When TmPd2Si (space group Pnma, No. 62) is calculated with r2SCAN, the reflectance at a wavelength of 450 nm is 48 %, the reflectance at a wavelength of 550 nm is 52 %, the reflectance at a wavelength of 633 nm is 52 % and the reflectance at a wavelength of 650 nm is 51 %.
We ran r2SCAN on K2Na2AcO4 (space group C2/m, No. 12) and found that its electronic density of states N(EF) with SO coupling is 0.49 per eV per atom.
When Ca2YMg2 (space group Cmmm) is calculated with r2SCAN, the number of electrons in occupied 4d states per Y atom is 2.6 and the barycentre of the filled part of the Y 4d band referenced to the Fermi energy is -1.09 eV.
We ran r2SCAN on cesium neodymium tetraphosphate (space group P21, No. 4) (remark: signs depend on the cell's orientation) and found that its piezoelectric charge constant (d14) is 1.1 pC/N, its piezoelectric charge constant (d16) is 2.7 pC/N, its piezoelectric charge constant (d21) is 0.8 pC/N, its piezoelectric charge constant (d22) is 0.4 pC/N, its piezoelectric charge constant (d23) is -0.7 pC/N and its piezoelectric charge constant (d25) is -0.5 pC/N.
We ran r2SCAN on Ba2CdB6O12 (space group R-3, No. 148) and found that its conduction-band Fröhlich electron–phonon coupling constant is 2.87, its electron-polaron binding energy Eb is 148 meV, its polaron effective mass m*p (electron) is 1.0 m₀ and its effective LO phonon energy ħω_LO is 49 meV.
We ran r²SCAN+SOC on holes in BiGeTe3 (space group P-31m) (remark: The undoped crystal's own electrons and holes change the coefficient by 10 μV/K or more up to 10¹⁸ per cm³ at 300 K, up to 10¹⁹ at 600 K and up to 10²⁰ at 900 K, and the second set's often at heavier doping and lower temperature too. Those values, of which some even have their sign reversed, hang on the gap, and on giving electrons and holes the same relaxation time. r2SCAN usually makes a gap too narrow. HSE06 gives these bands a gap of 0.08 eV) and found that its maximum PF/τ at 300 K with a Seebeck coefficient of at least 100 μV/K in magnitude is 7.5 ×10¹⁰ W/(m K² s) and its maximum PF/τ at 600 K with a Seebeck coefficient of at least 100 μV/K in magnitude is 23 ×10¹⁰ W/(m K² s).
We ran r²SCAN+rVV10 on C20H24Cl2N8Ru (space group I4, No. 79) and found that its number of electrons in occupied 1s states per H atom is 0.6, its normalized first moment of the occupied H 1s projected density of states about the VBM is -6.55 eV, its number of electrons in occupied 3p states per Cl atom is 5.6 and its normalized first moment of the occupied Cl 3p projected density of states about the VBM is -2.62 eV.
We ran r2SCAN on UPd5Ag2 (space group I4/mmm, No. 139) and found that its formation enthalpy is -0.41 eV per atom.
We ran r²SCAN+rVV10 shifted to the HSE06 gap on GaSe2 (space group P-1, No. 2) and found that its n(589 nm) at 32° from the a axis is 2.63, its n (λ = 589 nm, E at 47° to b) is 2.79 and its n (λ = 589 nm, E at 40° to c) is 3.03.
We ran r²SCAN+rVV10 on the (10-11) surface of NaMnCl3 (space group R-3) (10.8 Å film) (remark: doubtful: it includes the strain energy of another functional's geometry) and found that its surface energy is 0.39 J m-2.
We ran r2SCAN on NaV2O6H (space group C2/c, No. 15) and found that its average electron effective mass is 3.70 m₀.
We ran r2SCAN on NaLi2GdBi2 (space group P-3m1) and found that its mean net atomic charge of Na from Bader analysis is 0.79 e, its mean net atomic charge of Li from Bader analysis is 0.86 e, its mean net atomic charge of Gd from Bader analysis is 1.59 e and its mean net atomic charge of Bi from Bader analysis is -2.05 e.